Calculated properties

| Crystal | Space group | System | Method | Remark | Result |
|---|---|---|---|---|---|
| Ca3SbBO3 | P6_3/mmc, hexagonal | V_O defect | r2SCAN with HSE06 band edges | - | (+2/+1) thermodynamic transition level above the valence band edge 0.42 eV; (+2/+1) thermodynamic transition level below the conduction band edge 2.48 eV; (+1/0) thermodynamic transition level above the valence band edge 0.77 eV; donor ionization energy (+1/0) 2.13 eV |
| Al3RhY2 | R-3m, rhombohedral | - | DFT-r2SCAN | - | R at λ = 450 nm 48 %; R at λ = 550 nm 52 %; R at λ = 633 nm 62 %; R at λ = 650 nm 63 % |
| Zn2Pd2La3Ge4 | Immm, orthorhombic | - | DFT-r2SCAN | - | wavelength at the reflectance minimum 670 nm; R at the reflectance dip 45 % |
| TlZnSbCl6 | P312 | - | r2SCAN+rVV10 | - | ⟨V_Bader⟩(Tl) 32.8 Å³; ⟨V_Bader⟩(Zn) 10.4 Å³; ⟨V_Bader⟩(Sb) 18.8 Å³; ⟨V_Bader⟩(Cl) 31.9 Å³ |
| TlPu2O6 | P-31m | - | DFT-r2SCAN | - | net magnetization 0.62 T |
| Hg4Se3S | Amm2, orthorhombic | - | DFT-PBEsol | - | highest zone-center phonon frequency of the computed cell 238.6 cm^-1; HgS–HgSe mixing energy (P42/mnm endmembers as reference) 4.230 meV atom⁻¹ |
| FeY4As4O | I4mm, tetragonal | - | r2SCAN+rVV10 | the magnetic order is undecided | highest magnetic moment on any atom 2.81 Bohr magnetons; net magnetization 0.00 T; magnitude of the spin polarization at the Fermi level 0.00 %; energy advantage of parallel spin alignment over the best alternative arrangement -156 meV per magnetic atom |
| MnCoBr4 | C2/m, monoclinic | - | r2SCAN+U+rVV10 | - | distance to the convex hull 5 meV atom⁻¹; calculated density 4.64 g/cm^3 |
| AuSn (10-10)/BaPdS2 (110) | - | - | r2SCAN+rVV10 with HSE06 band edges | this method failed a lab check: a barrier's change between two metals on one substrate | Schottky barrier to the conduction band 0.22 eV; Schottky barrier to the valence band 0.99 eV |
| zircon (ZrSiO4) | - | V_O-V_Si complex | DFT-r2SCAN | the host may rearrange around v_O–v_Si(+1); v_O–v_Si can rearrange into a lower defect | metastable (+1/0) thermodynamic transition level above the valence band edge 1.72 eV |
| Ag5Te2Se | C2/c | - | r2SCAN+D3(BJ)-ATM | - | ΔE_f 0.0 eV atom⁻¹ |
| Sc6PTe3Se2(10-1) | C2/m, monoclinic | Sc termination above 2 Sc | DFT-r2SCAN | - | WF 3.3 eV |
| leonardsenite (MgAlF5·2H2O) | - | - | DFT-r2SCAN | - | Mg root mean square displacement (1D RMSD) at 0 K 0.052 Å; Al root mean square displacement (1D RMSD) at 0 K 0.044 Å; O root mean square displacement (1D RMSD) at 0 K 0.074 Å; H root mean square displacement (1D RMSD) at 0 K 0.152 Å; F root mean square displacement (1D RMSD) at 0 K 0.060 Å |
| NiAs-type SnIr | - | - | DFT-r2SCAN | - | calculated E_g 0.0 eV |
| Nb2SrBa3O9 | P6_3/m, hexagonal | - | r2SCAN+SOC | - | E_g (r2SCAN+SOC) 4.11 eV |
| β-Si3N4 | P6_3/m, hexagonal | Cd_Si defect | DD-RSH-CAM | further charges may be stable | PL FWHM (300 K, electron capture, initial charge -1) 0.73 eV |
| Ag2F3 | R-3c, rhombohedral | - | DFT-r2SCAN | - | hyperbolic window width 0.07 eV; mean imaginary dielectric constant ε₂ due to interband transitions at wavelengths of 800 to 2500 nm 3.2 |
| Pd2ZrSrSb2 | P-3m1, trigonal | - | DFT-r2SCAN | - | mean imaginary dielectric constant ε₂ due to interband transitions at wavelengths of 800 to 2500 nm 9.0 |
| PtRh2W3 | P4/mmm, tetragonal | - | SevenNet-0 (machine-learned potential) | - | cell volume per atom 15 A^3/atom |
| AsOF | Cc, monoclinic | - | r2SCAN and r2SCAN+rVV10 | - | refractive index n_b (E ∥ b) 1.657; n (E ∥ a) 1.662; index of refraction for z polarization 1.840 |
| SnSb4Te7 | P-3m1, trigonal | - | r2SCAN+rVV10 | - | B/G ratio 1.53; longitudinal wave velocity 3.13 km/s; S-wave velocity V_S 1.85 km/s; mean acoustic wave velocity 2.05 km/s; T_Debye 191 K; minimum lattice contribution to the thermal conductivity 0.37 W m-1 K-1 |
| SnGa3Ca2 | Cm, monoclinic | - | DFT-r2SCAN | - | shear modulus G 27.4 GPa; modulus of elasticity 69.7 GPa; Poisson's ratio (μ) 0.27; calculated density 4.94 g/cm^3; B 51.1 GPa; universal anisotropy factor A_U 0.41 |
| Zn3Ge | Pm-3m, cubic | - | PET-OMAD-S (machine-learned potential) | - | lowest ω_opt(Γ) (< 0 if imaginary) 74.98 cm^-1 |
| Ce2(CN2)NBr | Cmmm | - | DFT-r2SCAN | - | electron m* (∥ b) 0.92 m_e; conduction-band effective mass along c 1.2 m_e; electron effective mass along the a axis 1.5 m_e |